Calculated properties

With r2SCAN+U, we obtain for the V2MnO5 (010) surface (Cmcm, No. 63) (on: cation) an adsorption energy of H2O on a metal or metalloid ion of -1.52 eV, an adsorption energy of NH3 on a metal or metalloid ion of -1.64 eV and an adsorption energy of H2O on a metal or metalloid ion less that of NH3 of 0.12 eV.